First-principles data

Calculations on orthorhombic PdO$_{2}$ (#58) with DFT-r2SCAN yield a total spin moment per formula unit of 0.00 μB.